Simulation summary

monoclinic Zr₃Rh₄Sn (Pm) was studied in DFT-r2SCAN, where its resistivity times mean free path along worst axis equals 29.5 ×10⁻¹⁶ Ω m².

Within DFT-r2SCAN, tetragonal CrMn₃ (P4̄m2) is found to have a resistivity times mean free path along worst axis of 20.9 ×10⁻¹⁶ Ω m² and a spin polarisation of current of 8 %.

Within DFT-r2SCAN, orthorhombic Sr₃Mg₄In₄ (Immm) is found to have a resistivity times mean free path along worst axis of 31.6 ×10⁻¹⁶ Ω m².

Within DFT-r2SCAN, tetragonal NdCuSb₂ (P4/nmm) is found to have a resistivity times mean free path along worst axis of 85.2 ×10⁻¹⁶ Ω m².

Ti2MoRu (P4/mmm) was studied in DFT-r2SCAN, where its resistivity times mean free path along worst axis equals 8.70 ×10⁻¹⁶ Ω m².

Within DFT-r2SCAN, Ca2Au3Ga2 (C2/m) is found to have a resistivity times mean free path along worst axis of 29.0 ×10⁻¹⁶ Ω m².

rhombohedral LaMgAg₄In₂ (R3̄m) was studied in DFT-r2SCAN, where its resistivity times mean free path along worst axis equals 15.8 ×10⁻¹⁶ Ω m².

Within DFT-r2SCAN, orthorhombic EuNiSi₂ (Cmcm) is found to have a resistivity times mean free path along worst axis of 30.3 ×10⁻¹⁶ Ω m².

Within DFT-r2SCAN, tetragonal La₃AgIn₁₂ (P4/mmm) is found to have a resistivity times mean free path along worst axis of 27.5 ×10⁻¹⁶ Ω m².

Within DFT-r2SCAN, tetragonal HoIrSi₃ (I4mm) is found to have a resistivity times mean free path along worst axis of 21.1 ×10⁻¹⁶ Ω m².

Within DFT-r2SCAN, orthorhombic Ni₆Cu₅Zn (Immm) is found to have a resistivity times mean free path along worst axis of 8.38 ×10⁻¹⁶ Ω m² and a spin polarisation of current of 21 %.

Within DFT-r2SCAN, tetragonal Y₂NbPt₉ (P4/mmm) is found to have a resistivity times mean free path along worst axis of 27.2 ×10⁻¹⁶ Ω m².